crystal  space group  functional  result
tetragonal Tm₅Pd₂Cd  I4/mcm  r2SCAN  mass density 9.93 g cm⁻³; ΔE vs. competing phases 34 meV per atom; N(E_F) 0.92 per eV per atom
hexagonal HfAuBe  P6̄2m  r2SCAN  net magnetic moment μ 0.00 μ_B/atom